DFT results

Task: estimate the DFT (r2SCAN) result for SrRhCu4 (Cmmm).
Answer: conventional cell volume 189.6 Å³, number of formula units Z 2 and volume per atom 15.80 Å³

Task: estimate the vdW-DF-C09 result for TiSe2Br2 (C2/m, monoclinic).
Answer: conventional cell volume 477.8 Å³ and number of formula units Z 4

Task: estimate the DFT (r2SCAN) result for Al5Si (P-62m, hexagonal).
Answer: conventional cell volume 93.54 Å³, number of atoms in the cell 6 and volume per atom 15.59 Å³

Q: What does r2SCAN+rVV10 give for Zn4S3Se (Amm2)?
A: The conventional cell volume is 304.8 Å³, the number of atoms in the cell is 16 and the volume per atom is 19.05 Å³.

Task: estimate the DFT (r2SCAN) result for Co3Fe5 (Im-3m, cubic).
Answer: conventional cell volume 182.4 Å³ and number of formula units Z 2

Q: What does revTPSS give for CsCl-type RuTi?
A: The conventional cell volume is 28.61 Å³ and the number of formula units Z is 1.

Task: estimate the AM05 result for GaInSb2 (P3m1, trigonal).
Answer: conventional cell volume 127.3 Å³ and number of formula units Z 1

Q: What does DFT (PBE) give for cubic perovskite TiCaO3?
A: The conventional cell volume (Z = 1) is 58.40 Å³.

Q: What does DFT (LDA) give for C2H2N2S2 (Pbca)?
A: The conventional cell volume (Z = 8) is 819.4 Å³ and the volume per atom is 12.80 Å³.

Q: What does GFN1-xTB (tight binding) give for Ge4Si (Imma, orthorhombic)?
A: The conventional cell volume is 476.4 Å³ and the number of formula units Z is 4.

Q: What does DFT (r2SCAN) give for Be2TiO4 (R-3)?
A: The conventional cell volume (hexagonal axes, Z = 18) is 1234 Å³.

Q: What does r2SCAN+rVV10 give for Suzuki-phase MgNa6Br8?
A: The conventional cell volume (Z = 4) is 1607 Å³ and the volume per atom is 26.78 Å³.

Task: estimate the DFT (r2SCAN) result for Ag6RbCsTe3S (Cm, monoclinic).
Answer: conventional cell volume 862.7 Å³ and number of atoms in the cell 24

Task: estimate the DFT (r2SCAN) result for Bi4O4Se3 (Amm2, orthorhombic).
Answer: conventional cell volume (22 atoms) 436.5 Å³ and volume per atom 19.84 Å³

Task: estimate the PET-MAD-S 1.6 (machine-learned potential) result for Sc2BN3 (P4/mmm, tetragonal).
Answer: conventional cell volume 124.3 Å³, number of formula units Z 2 and volume per atom 10.36 Å³

Task: estimate the hybrid DFT (HSE06) result for Sr8PtAu (C2/m).
Answer: conventional cell volume 965.2 Å³, number of atoms in the cell 20 and volume per atom 48.26 Å³

Task: estimate the DFT (r2SCAN) result for MoNbB2 (Amm2, orthorhombic).
Answer: conventional cell volume 86.61 Å³ and number of atoms in the cell 8

Q: What does rSCAN give for AlHg2CuSe4 (I-42m, tetragonal)?
A: The conventional cell volume is 407.0 Å³, the number of atoms in the cell is 16 and the volume per atom is 25.44 Å³.

Task: estimate the r2SCAN+rVV10 result for Zr6Na2N7 (P-3m1, trigonal).
Answer: conventional cell volume (Z = 1) 203.1 Å³

Q: What does PET-MAD-S 1.6 (machine-learned potential) give for Al6Sn4TiHf (I-42m, tetragonal)?
A: The conventional cell volume is 475.6 Å³, the number of formula units Z is 2 and the volume per atom is 19.82 Å³.

Task: estimate the DFT (PBEsol) result for Hf2ZrSnO8 (P1).
Answer: conventional cell volume 139.0 Å³ and number of formula units Z 1

Task: estimate the DFT (r2SCAN) result for Fe3CuO5F (Pc, monoclinic).
Answer: conventional cell volume 202.6 Å³ and number of formula units Z 2

Q: What does r2SCANh give for W8Sn7PdO32 (C2, monoclinic)?
A: The conventional cell volume (Z = 2) is 1309 Å³ and the volume per atom is 13.64 Å³.

Q: What does vdW-DF3-opt2 give for Tl2Ge4S5 (P21/c, monoclinic)?
A: The conventional cell volume (44 atoms) is 1015 Å³.

Task: estimate the r2SCAN+U+rVV10 result for Al16Cu16Si4O41 (Cm, monoclinic).
Answer: conventional cell volume 1617 Å³ and number of formula units Z 2

Q: What does hybrid DFT (HSE06) give for Li3PS3 (R3m, rhombohedral)?
A: The conventional cell volume (hexagonal axes) is 382.6 Å³ and the number of atoms in the cell is 21.

Task: estimate the DFT (r2SCAN) result for ScY5N6 (C2/m, monoclinic).
Answer: conventional cell volume (Z = 2) 339.1 Å³

Task: estimate the DFT (r2SCAN) result for KNaB2H8 (R-3m, rhombohedral).
Answer: conventional cell volume (hexagonal axes) 368.6 Å³ and number of atoms in the cell 36

Q: What does SevenNet-0 (machine-learned potential) give for ZnY3N (Cmcm, orthorhombic)?
A: The conventional cell volume (20 atoms) is 429.6 Å³ and the volume per atom is 21.48 Å³.

Task: estimate the r2SCAN+rVV10 result for TiNiF8 (Pnma, orthorhombic).
Answer: conventional cell volume 456.8 Å³ and number of formula units Z 4

Q: What does PET-OMAD-S (machine-learned potential) give for scheelite-type MoCaO4?
A: The conventional cell volume is 306.2 Å³ and the number of atoms in the cell is 24.

Q: What does DFT (r2SCAN) give for Be2SiC2 (P-4m2, tetragonal)?
A: The conventional cell volume (5 atoms) is 43.35 Å³.